Formula  Symmetry  Functional  Magnetic moment [μB per formula unit]
Ba2GeS4  Pnma  r²SCAN  0.00
Ba2F6Zn  No. 139  r2SCAN0  0.00